DFT results

orthorhombic Y₃Ir₂Pd [Cmmm] by DFT (r2SCAN) → computed band gap including spin-orbit coupling 0.00 eV
Ba2Ag6AuZn [C2/m] by DFT (r2SCAN) → barium electric field gradient (Vzz) 3.58 ×10²¹ V/m², η of the EFG at Ba 0.93, magnitude of e²qQ/h at the Ba site 20.4 MHz, maximum barium nuclear quadrupole resonance (NQR) frequency 11.6 MHz, zinc electric field gradient (Vzz) -5.59 ×10²¹ V/m², η of the EFG at Zn 0.13
La3Ni2Ga7 [R-3m] by DFT (r2SCAN) → atomic volume 19 Å³ per atom
melt-quenched amorphous InZnWSnOx (In:Zn:W:Sn = 35:26:20:19) by r2SCAN+rVV10 (remark: a learned potential made the glass) → density d 6.75 g cm⁻³
cubic SrZrO₃(110) on top of orthorhombic SiS₂(010) by r2SCAN+rVV10 with HSE06 band edges → valence band offset (SrZrO₃ relative to SiS₂) 0.19 eV, conduction band offset (SrZrO₃ relative to SiS₂) 1.16 eV
cubic Rb₂KLuCl₆ [Fm-3m] by r2SCAN+rVV10 → E_above_hull 48 meV per atom, cohesive energy of the solid 3.95 eV per atom, ρ_calc 3.06 g cm⁻³
La2Pd3AuSn2 [P3m1], (10-10) surface, ending in half a plane of Sn over LaPdAu by DFT (r2SCAN) → work function φ 4.1 eV
hexagonal YCo₃Cu₂ [P6/mmm] by DFT (r2SCAN) → yttrium electric field gradient (Vzz) 2.81 ×10²¹ V/m², η of the EFG at Y 0.00, cobalt electric field gradient (Vzz) 4.93 ×10²¹ V/m², η of the EFG at Co 0.45, magnitude of e²qQ/h at the Co site 50.1 MHz, maximum cobalt nuclear quadrupole resonance (NQR) frequency 10.5 MHz